Simulation summary

Y3MgSn2 intermetallic (Pmn21, No. 31)
functional: DFT (r2SCAN)
total magnetic moment per atom: 0.35 μB/atom